DFT results

We ran r2SCAN with spin–orbit coupling on Fe₄YP₂ (space group No. 136) and found that its magnetocrystalline anisotropy constant is -0.090 MJ/m³, its magnetocrystalline energy is -0.014 meV per magnetic atom and its total spin magnetisation (μ₀M_spin) is 1.24 T.
We ran r2SCAN with spin–orbit coupling on FeCsBr₄ (space group No. 62) and found that its magnetocrystalline anisotropy constant is 0.061 MJ/m³ and its magnetocrystalline energy is 0.083 meV per magnetic atom.
When TiCr₂In₂S₆ (space group No. 12) is calculated with r2SCAN with spin–orbit coupling, the magnetocrystalline anisotropy constant is 0.035 MJ/m³ and the magnetocrystalline energy is 0.025 meV per magnetic atom.
When Ru₂MnBa₃O₉ (space group No. 164) is calculated with r2SCAN with spin–orbit coupling, the magnetocrystalline anisotropy constant is 0.51 MJ/m³ and the magnetocrystalline energy is 0.21 meV per magnetic atom.
We ran r2SCAN with spin–orbit coupling on Ta2MnSi3 (space group P63/mmc) and found that its magnetocrystalline anisotropy constant is -0.73 MJ/m³, its magnetocrystalline energy is -0.36 meV per magnetic atom and its total spin magnetisation (μ₀M_spin) is 0.15 T.
We ran r2SCAN with spin–orbit coupling on CoRhPd (space group Cmcm) and found that its magnetocrystalline anisotropy constant is 2.08 MJ/m³, its magnetocrystalline energy is 0.52 meV per magnetic atom, its magnetic anisotropy field H_K is 5.2 T, its dimensionless magnetic hardness (κ) is 1.62, its theoretical maximum energy product is 198 kJ/m³ and its total spin magnetisation (μ₀M_spin) is 1.00 T.
We ran r2SCAN with spin–orbit coupling on PtPdMnSc (space group No. 47) and found that its magnetocrystalline anisotropy constant is 3.46 MJ/m³ and its magnetocrystalline energy is 1.4 meV per magnetic atom.
When Ru₃V₂Sc (space group No. 123) is calculated with r2SCAN with spin–orbit coupling, the magnetocrystalline anisotropy constant is 0.023 MJ/m³, the magnetocrystalline energy is 0.0063 meV per magnetic atom and the total spin magnetisation (μ₀M_spin) is 0.08 T.